Simulation summary

compound & space group & case & theory & remark & result \\
\hline
tetragonal AlIrPt$_2$Co$_2$ & P4mm & on the lattice of Co2Pt2NiAl & TPSS & - & average DOS within approximately ±0.2 eV of the Fermi level 0.947 states/eV per atom; spin polarization near the Fermi level -39.01 %; highest spin moment of any atom 1.850 μB \\
monoclinic Al$_2$Ga$_3$N$_4$Sb & Cm & +3% biaxial strain in the (001) plane & LDA & - & average DOS within approximately ±0.2 eV of the Fermi level 0.194 states/eV per atom \\
monoclinic Au$_6$RhZr$_2$ & C2/m & - & PBEsol & - & average DOS within approximately ±0.2 eV of the Fermi level 0.400 states/eV per atom \\
PtInSi & P4/nmm & +0.75% uniaxial strain along [110] & r²SCAN & - & average DOS within approximately ±0.2 eV of the Fermi level 0.297 states/eV per atom; strain energy 0.337 meV/atom; uniaxial stress (tension positive) 0.619 GPa \\
orthorhombic Ga$_3$ZrHf$_2$ & Cmmm & - & OFR2 & - & average DOS within approximately ±0.2 eV of the Fermi level 0.614 states/eV per atom \\
tetragonal MnTa$_4$Si & P4/mcc & (101) facet, 5.8 Å film & PBEsol & - & average DOS within approximately ±0.2 eV of the Fermi level 1.082 states/eV per atom \\
hexagonal AlNi$_6$Nb & P$\bar{6}$m2 & - & r2SCAN+rVV10 & - & average DOS within approximately ±0.2 eV of the Fermi level 0.410 states/eV per atom \\
tetragonal PtGdMgGe$_2$ & I$\bar{4}$m2 & - & r2SCAN+SOC & - & average DOS within approximately ±0.2 eV of the Fermi level 0.216 states/eV per atom; highest spin moment of any atom 6.803 μB; magnitude of the largest atomic orbital magnetic moment 0.005 μB \\
monoclinic Pt$_6$Cd$_2$Si & C2/m & - & PBEsol & doubtful & average DOS within approximately ±0.2 eV of the Fermi level 0.449 states/eV per atom \\
orthorhombic Sn$_2$Ge$_3$Si$_3$ & Cmm2 & - & SG4 & - & average DOS within approximately ±0.2 eV of the Fermi level 0.031 states/eV per atom \\
monoclinic Sn$_2$ZrSe$_6$ & C2/m & - & LDA & - & average DOS within approximately ±0.2 eV of the Fermi level 0.154 states/eV per atom \\
tetragonal GaRu$_2$P & P4/mmm & - & PBEsol & - & average DOS within approximately ±0.2 eV of the Fermi level 0.200 states/eV per atom; average Fermi velocity 7.743 10⁵ m/s; Voigt–Reuss–Hill shear modulus 98.74 GPa; modulus of elasticity (Hill average) 261.9 GPa; elastic stiffness coefficient c$_{11}$ 496.6 GPa; elastic stiffness coefficient c$_{12}$ 123.5 GPa \\
rhombohedral Al$_2$Ga$_2$Co$_3$ & R$\bar{3}$m & - & HISS & - & average DOS within approximately ±0.2 eV of the Fermi level 0.475 states/eV per atom \\
tetragonal GaGe$_2$Bi & I$\bar{4}$2d & (110) facet, 8.5 Å film & HSE06 & - & average DOS within approximately ±0.2 eV of the Fermi level 0.084 states/eV per atom \\
Pd2CuGa & P4/mmm & - & LDA & - & average DOS within approximately ±0.2 eV of the Fermi level 0.175 states/eV per atom; average Fermi velocity 6.226 10⁵ m/s \\
YCoF6 & R-3 & - & r²SCAN & doubtful: the average over energy may be far from the value at the Fermi level itself, and can even change the other way & average DOS within approximately ±0.2 eV of the Fermi level 0.676 states/eV per atom \\